Calculated properties

PdCu8Sn3 (Cmcm, no. 63)
functional: DFT-r2SCAN
unit cell volume: 685.9 Å³
number of atoms in the cell: 48

Cs2GeO3 (Cmc21)
functional: DFT-PBE
unit cell volume: 565.0 Å³
number of formula units Z: 4

SnMo3S8 (Imm2, no. 44)
functional: PBE+D3(BJ)
volume of the conventional unit cell (24 atoms): 444.6 Å³
volume per atom: 18.53 Å³

AgMgInTe3 (Cm, no. 8)
functional: DFT-r2SCAN
conventional cell volume (Z = 2): 407.8 Å³

HgGaSSe (R3m, no. 160)
functional: r²SCAN+D3(BJ)
cell volume (hexagonal axes): 571.4 Å³
number of atoms in the cell: 24

TlFeO2 (P212121, no. 19)
functional: r²SCAN+U
conventional cell volume (Z = 4): 263.8 Å³

GeBiSbSe4 (I-4m2, no. 119)
functional: PET-MAD-S 1.6 (machine-learned potential)
unit-cell volume: 380.7 Å³
number of atoms in the cell: 14

Y6Ge2BiSe3 (C2/m)
functional: r²SCAN+rVV10
unit cell volume (24 atoms): 617.5 Å³

Ca2FeO3F (P4/nmm)
functional: PBE+U
unit cell volume (Z = 2): 182.1 Å³

GdZrO4 (P-1)
functional: DFT-r2SCAN
volume of the unit cell: 998.6 Å³
number of atoms in the cell: 72
volume per atom: 13.87 Å³

Nb2B (Cmcm, no. 63)
functional: B3LYP
cell volume: 166.3 Å³
number of atoms in the cell: 12

MgSn2CdTe4 (P2/m, no. 10)
functional: DFT-PBEsol
unit-cell volume: 231.3 Å³
number of formula units Z: 1